Simulation summary

With PET-OMAD-S (machine-learned potential), we obtain for hexagonal AgCuAl2O4 (space group P-6m2) ((0001) plane strained biaxially by +0.5%) an energy relative to the unstrained cell of 0.567 meV/atom and a mean in-plane stress, positive in tension of 1.720 GPa. With r2SCAN+U, we obtain for tetragonal Sr3Fe2O4Cl2 (space group I4/mmm) (T = 300 K) a frequency below which heat is carried (50%) of 86 cm-1 and a frequency below which heat is carried (90%) of 292 cm-1.